At the PET-OMat-S (machine-learned potential) level, Co5NiAl6 (space group Cmmm) shows a unit-cell volume (24 atoms) of 280.4 Å³.

At the PBEsol level, monoclinic AgCuAl (space group C2/m, no. 12) shows a volume of the conventional unit cell (Z = 4) of 173.6 Å³ and a volume per atom of 14.46 Å³.

At the PBEsol level, tetragonal Mg2ZnO3 (space group I4/mmm, no. 139) shows a cell volume of 113.8 Å³ and a number of atoms in the cell of 12.

At the r2SCAN level, tetragonal Ni2AuCd (space group P4/mmm, no. 123) shows a unit cell volume of 56.84 Å³ and a number of formula units Z of 1.

According to PBE, ZnS (space group P63/mmc) has a cell volume V of 67.30 Å³ and a number of formula units Z of 2.

According to r2SCAN, orthorhombic KAgCO3 (space group Ibca, no. 73) has a unit-cell volume (48 atoms) of 688.3 Å³ and a volume per atom of 14.34 Å³.

According to r2SCAN, Rh2Si (space group Pnma) has a unit cell volume of 157.6 Å³, a number of formula units Z of 4 and a volume per atom of 13.13 Å³.

At the r2SCAN level, monoclinic Cu2Ge2As3P (space group C2, no. 5) shows a volume of the conventional unit cell of 328.5 Å³ and a number of atoms in the cell of 16.